First-principles data

At the r2SCAN+rVV10 level, CsK$_{2}$PuCl$_{5}$ (Immm) shows a magnitude of the Pu spin magnetic moment with spin-orbit coupling of 5.10 μB and a total spin magnetization with SOC of 5.85 μB per formula unit.
According to r2SCAN+rVV10 shifted to the HSE06 gap, C$_{10}$H$_{6}$OS$_{2}$ (P2$_{1}$2$_{1}$2$_{1}$) has a RI (long-wavelength limit) of 1.99, a high-frequency dielectric constant of 3.96, an index of refraction at 589 nm of 2.15, a birefringence in the long-wavelength limit of 0.144, a 589 nm birefringence of 0.283 and an Abbe number V$_{d}$ of 6.3.